Simulation summary

* CrSi2 (space group P6422), -1.5% biaxial strain in the (0001) plane: DFT-r2SCAN strain energy Es 8.065 meV atom⁻¹, ⟨σ∥⟩ (tension positive) -7.675 GPa
* La1 O3 Pd1 (space group R-3c, no. 167): DFT-r2SCAN E_form -2.13 eV per atom
* Al1 As1 Se3 (space group Cmc2_1, no. 36): r2SCAN+rVV10 mean atomic volume 24.6 Å³/atom
* Cd1 S4 Zn3 (space group P-43m, no. 215): strained cells' stresses (r2SCAN) P-wave modulus (AMSET input) 112 GPa
* Ca1 Ga1 Zn1 (space group P-6m2, no. 187): DFT-PBEsol net magnetic moment μ 0.00 μB/atom
* K1 Na2 Sb1 (space group Fm-3m, no. 225), under 1.5 GPa pressure: DFT-PBEsol cell parameter a 7.524 Å, ρ_calc 3.225 g cm⁻³, average nearest-neighbor distance 3.258 Å, minimum first-shell coordination distance d_min of K 3.258 Å, maximum first-shell K–neighbour separation r_max 3.258 Å, relative volume variation -6.196 % [observed: K1 Na2 Sb1 (Fm-3m) at ambient pressure: a = 7.727 Å (X-ray diffraction)]
* Cl2 O1 Os1 (space group Immm, no. 71): r2SCAN+rVV10 largest local moment 0.39 Bohr magnetons, Js 0.00 T
* O6 Pa1 Ti1 U1 (space group Pc, no. 7): DFT-r2SCAN net magnetic moment μ 0.33 μB/atom